Ir2PtNi in I-4m2 was studied in r²SCAN, where its formation energy equals 0.0 eV per atom.
Al2Ag6Ni3Ir in P3m1, no. 156 was studied in PET-OMat-S (machine-learned potential), where its formation energy equals 0.1 eV per atom.
Cr2W in Fd-3m, no. 227 was studied in r²SCAN, where its formation energy equals 0.3 eV per atom.
Within r2SCAN+U, Np2MgK3O9 in P3m1, no. 156 is found to have a formation energy of -2.6 eV per atom.
Sn3Hf5C in P63/mcm, no. 193 was studied in r²SCAN, where its formation energy equals -0.6 eV per atom.
Within r²SCAN, Ga3CoMg in Pnma, no. 62 is found to have a formation energy of -0.1 eV per atom.
Within r²SCAN, InNd2Te in Fm-3m, no. 225 is found to have a formation energy of -0.8 eV per atom.
Mg4Sr in I4/m, no. 87 was studied in r²SCAN, where its formation energy equals 0.0 eV per atom.